Calculated properties

Compound; Symmetry; System; Theory; Remark; Result
MgGa₂SnAs₄; I4̄2m, #121; Tb at the Mg position (Tb(Mg)), in the growth regime where the defect forms most readily; r²SCAN+rVV10 with HSE06 band edges; -; "formation energy at the VBM for charge state +1 1.41 eV; formation energy at the VBM for charge state 0 2.57 eV; formation energy at the VBM for charge state -1 4.40 eV"
ZnCrO3; C2/c; -; r²SCAN with spin–orbit coupling; -; spin magnetisation 0.44 T
ZrAl3-type Pd₃In; I4/mmm, #139; +2% strain applied along the [001] axis; DFT (PBEsol); -; lowest zone-centre optic mode frequency (negative when imaginary) 100.1 cm-1
K3AmF8; I4/mmm; -; r2SCAN meta-GGA; -; "density of states effective mass for electrons 17 m_e; NC (300 K) 1.7e+21 cm⁻³; energy offset of the next same-spin conduction band 0.00 eV; energy of the opposite-spin conduction band minimum above the CBM 1.39 eV; effective hole mass 13 m_e; mh* (DOS) 9.9 m_e"
marcasite-type RuAs₂; -; 300 K; r2SCAN meta-GGA; -; "50% thermal conductivity accumulation frequency 117 cm-1; 90% thermal conductivity accumulation frequency 210 cm-1"
Ta(110) on ZrO2(−111) (baddeleyite structure); -; -; r²SCAN+rVV10; this method failed a lab check: a work of adhesion's change between two substrates; "ideal work of separation 2.12 J m⁻²; adhesion energy Wad (capped at twice the metal's surface energy) 2.12 J m⁻²; equilibrium contact angle 105 deg"
NiP₂Se₆; C2, #5; -; r²SCAN and r²SCAN+rVV10; -; εs 17.8
Co₂Mn₀.₅Ti₀.₅Sn; Fm3̄m, #225; random mixed crystal; r2SCAN meta-GGA; -; heat of formation -0.25 eV/atom
Zn₆S₂Te₃Se; Cm, #8; -; r2SCAN meta-GGA; without LO-TO splitting; maximum zone-center phonon frequency (no LO-TO splitting) 303 cm-1
HfFe₆Ge₆; P6/mmm, #191; ε_biax = -2.4% in the (101̄0) plane, all other strains zero; PET-OMat-S (machine-learned potential); -; "strain-induced change in total energy 14.40 meV atom⁻¹; average in-plane normal stress (+ tensile, − compressive) -7.489 GPa"
Y2Cu2O2TeS; P4mm; -; r2SCAN meta-GGA; -; energy separation between the two highest valence bands 0.00 eV
WCoNiSi₃; Pmm2, #25; -; HSE06 hybrid DFT; -; average volume per atom 13.4 A^3/atom
rhombohedral Ge₄As₂Te₇(0001) with a tetragonal AlInAs₂(100) [zincblende (110)] overlayer; -; -; r²SCAN+rVV10; -; "ideal work of separation 0.259 J m⁻²; d_min (film–substrate) 3.22 Å; interfacial dipole 0.294 eV"
Li4AgCrCl8; Cmmm; -; r²SCAN with spin–orbit coupling; -; Cr orbital magnetic moment (spin quantization axis along a) -0.017 μ_B
V₂C/Si(111); -; -; r²SCAN with HSE06 band edges; this method failed its lab check; "Schottky barrier Φn 0.42 eV; Schottky barrier Φp 0.70 eV"
Hg3SnO2F6; P-3m1; 119Sn Mössbauer spectrum; r²SCAN+rVV10; -; "isomeric shift of Sn referred to CaSnO₃ or SnO₂ -0.25 mm/s; QS(Sn) -0.05 mm/s; principal EFG component Vzz at the Sn site 0.57 ×10²¹ V/m²; EFG asymmetry (Sn) 0.00"
SrBiAlS₄; P2₁/m, #11; -; r²SCAN+rVV10; -; "average QTAIM atomic volume of Sr 19.2 Å³; average QTAIM atomic volume of Bi 21.9 Å³; average QTAIM atomic volume of Al 4.8 Å³; average QTAIM atomic volume of S 31.0 Å³"
Pmc21 AlInN2(100) [wurtzite (11-20)] on F-43m SiGe(110); -; -; r²SCAN+rVV10 with HSE06 band edges; -; "valence band offset ΔEv (positive if lower in SiGe) -1.62 eV; conduction band offset ΔEc (positive if lower in SiGe) -0.116 eV"
Sc₃Hf₂TiN₆; C2/m, #12; -; r2SCAN meta-GGA; -; "average QTAIM atomic volume of Sc 8.8 Å³; average QTAIM atomic volume of Hf 10.6 Å³; average QTAIM atomic volume of Ti 8.5 Å³; average QTAIM atomic volume of N 12.9 Å³"
K₂UO₃S; Immm, #71; -; r2SCAN meta-GGA; -; calculated minimum vertical band gap in the presence of SOC 1.74 eV
Ca₂Pt₃Zn; R3̄m, #166; -; r2SCAN meta-GGA; -; "minimum platinum–zinc bond distance d_min 2.61 Å; minimum calcium–platinum bond distance d_min 3.03 Å"
AgBi₂InS₅; Cmc2₁, #36; free holes; HSE06 with spin–orbit coupling; -; "thermopower at 600 K for a doping level of 1e+18 cm⁻³ 644 μV/K; thermopower at 600 K for a doping level of 1e+19 cm⁻³ 446 μV/K; thermopower at 600 K for a doping level of 1e+20 cm⁻³ 254 μV/K; thermopower at 600 K for a doping level of 1e+21 cm⁻³ 82 μV/K"
zircon-type YVO₄(100) with a chalcopyrite AgGaTe₂(101) overlayer; -; -; r²SCAN+rVV10; -; "ideal work of separation 0.30 J m⁻²; d_min (film–substrate) 1.97 Å; interfacial dipole 0.45 eV"
Au2SbAsTe2; Cc; temperature: 600, bands: hse06, carriers: holes, doping: 19; strained cells' stresses (r²SCAN+rVV10); -; longitudinal elastic modulus (AMSET input) 68 GPa
Sr₂PtTiO₆; I4/m, #87; free holes; r²SCAN with spin–orbit coupling; The undoped crystal's own electrons and holes change the coefficient by 10 μV/K or more up to 10¹⁸ per cm³ at 900 K, and the second set's often at heavier doping and lower temperature too. Those values hang on the gap, and on giving electrons and holes the same relaxation time. r2SCAN usually makes a gap too narrow. HSE06 gives these bands a gap of 2.48 eV; "thermopower at 900 K for a doping level of 1e+18 cm⁻³ 504 μV/K; thermopower at 900 K for a doping level of 1e+19 cm⁻³ 622 μV/K; thermopower at 900 K for a doping level of 1e+20 cm⁻³ 427 μV/K; thermopower at 900 K for a doping level of 1e+21 cm⁻³ 230 μV/K"
CeNb₆Cl₁₈; R3̄, #148; -; r²SCAN+U; -; calculated smallest direct band-gap energy Eg,dir 0.89 eV
YPtAs; P6₃/mmc, #194; -; r2SCAN meta-GGA; -; "mean phonon frequency ⟨ω⟩ for Y atoms 124 cm-1; mean phonon frequency ⟨ω⟩ for Pt atoms 91 cm-1; mean phonon frequency ⟨ω⟩ for As atoms 176 cm-1"
PdSe₆Br₂; P1̄, #2; -; HSE06 hybrid DFT; -; "calculated smallest direct band-gap energy Eg,dir 1.62 eV; calculated band gap including spin-orbit coupling 1.60 eV"
Hf8Sb2As; C2/m; -; r2SCAN meta-GGA; -; average volume per atom 21.9 A^3/atom
Zr₂Fe₃Co; R3̄m, #166; -; r2SCAN meta-GGA; -; "saturation magnetic polarisation Js 0.92 T; spin polarisation P(EF) -7 %"
SmCuAl; P6̄2m, #189; -; DFT (PBEsol); -; heat of formation -0.41 eV/atom
cubic HfV₂O₇; Pa3̄, #205; -; r2SCAN meta-GGA; -; "pressure coefficient of the highest-frequency mode 9.2 cm-1/GPa; −d ln ω_max/d ln V 0.69; volumetric elastic modulus 79 GPa"